DFT results

Free holes in CsPrS2 [#166] was studied in r2SCAN + SOC, where its highest power factor over relaxation time (with a coefficient of at least 100 microvolt per K, 300 K) equals 13 ×10¹⁰ W/(m K² s).
MgZr2Pd2 [#127] was studied in r²SCAN, where its resistivity times mean free path along worst axis equals 22.8 ×10⁻¹⁶ Ω m².